C12H13ClO (space group No. 9) / r2SCAN + spin-orbit coupling / r2SCAN gap with the coupling: 3.08 eV
GaGeAsSe (space group No. 156) / r2SCAN + spin-orbit coupling / r2SCAN gap with the coupling: 0.77 eV
C14H16B2FeO4 (space group No. 12) / r2SCAN + spin-orbit coupling / r2SCAN gap with the coupling: 2.94 eV
Zn2CuAsO6 (space group No. 15) / r2SCAN + spin-orbit coupling / r2SCAN gap with the coupling: 0.78 eV
Na3SeF (space group No. 221) / r2SCAN + spin-orbit coupling / r2SCAN gap with the coupling: 2.95 eV
C10H13ClN2O4 (space group No. 4) / r2SCAN + spin-orbit coupling / r2SCAN gap with the coupling: 2.64 eV